Computed values

Calculations on the (01-12) surface plane of Al3SbTe3 (R3m) with DFT (r2SCAN) (remark: may be polar) yield a specific surface energy of 0.47 J/m^2.
Calculations on tetrarooseveltite (BiAsO4) with DFT (r2SCAN) yield a modulus of rigidity of 43 GPa and a Young's modulus of 116 GPa.
With r²SCAN+rVV10, we obtain for monolayer GeS on Bi(0001) an unrelaxed work of adhesion of 0.349 J/m^2, a vertical distance between the monolayer and the surface of 3.09 Å, a WF of the contact of 4.15 eV and a vacuum level (VL) shift due to the added sheet of 0.166 eV.
Calculations on MgIn5O8 (F-43m) with SevenNet-0 (machine-learned potential) yield a bulk elastic modulus of 131 GPa.
With DFT (r2SCAN), we obtain for BaGe(BO3)2 (R-3) (at 300 K) a lattice thermal conductivity along the a axis within a single 100 nm grain of 5.4 W m⁻¹ K⁻¹, an intragrain lattice thermal conductivity along b for a grain size of 100 nm of 5.4 W m⁻¹ K⁻¹ and a lattice contribution to the thermal conductivity along c within one grain of size 100 nm of 2.0 W m⁻¹ K⁻¹.
With r²SCAN+rVV10, we obtain for C4H9Cl3Sn (P21/m) a splitting of the top two valence bands of 0.00 eV.
Calculations on C10H10N8Ni (P-1) with r²SCAN+rVV10 yield a principal component of the electric field gradient at the nickel site of -2.95 ×10²¹ V/m², a Ni-site field-gradient asymmetry parameter of 0.21, a Ni quadrupolar coupling magnitude of 11.6 MHz and a position of the highest-frequency peak in the nickel NQR spectrum of 5.82 MHz.
With DFT (r2SCAN), we obtain for CaRhAs (I4/mmm) a principal component of the electric field gradient at the calcium site of -0.85 ×10²¹ V/m², a Ca-site field-gradient asymmetry parameter of 0.00, a Ca quadrupolar coupling magnitude of 0.842 MHz, a position of the highest-frequency peak in the calcium NQR spectrum of 0.180 MHz, a principal component of the electric field gradient at the rhodium site of 2.17 ×10²¹ V/m² and a Rh-site field-gradient asymmetry parameter of 0.78.
Calculations on Na2LiIBr6 (P1) with r²SCAN+rVV10 yield an energy above the convex hull of 80 meV/atom, a cohesive energy per atom of 2.43 eV/atom, a crystallographic density Dx of 3.52 g/cm3 and a heat of formation with spin-orbit effects included of -1.004 eV/atom.
Calculations on Cu3Sc5S4 (R-3m) with DFT (r2SCAN) yield a crystallographic density Dx of 4.36 g/cm3, an energy above the convex hull of competing phases of 132 meV/atom, a cohesive energy per atom of 5.00 eV/atom and a DOS at the Fermi level of 0.45 per eV per atom.
Calculations on Tl2CdZnF6 (P4/mmm) with DFT (r2SCAN) yield an occupation n_3d per Zn atom of 10, an occupied Zn 3d band centre relative to the VBM of -3.62 eV, an occupation n_2p per F atom of 5.7 and an occupied F 2p band centre relative to the VBM of -2.61 eV.
With r²SCAN+rVV10, we obtain for Na2HgZnBr6 (R32) an energy above the convex hull of 53 meV/atom, a cohesive energy per atom of 2.49 eV/atom, a crystallographic density Dx of 4.42 g/cm3 and a heat of formation with spin-orbit effects included of -1.132 eV/atom.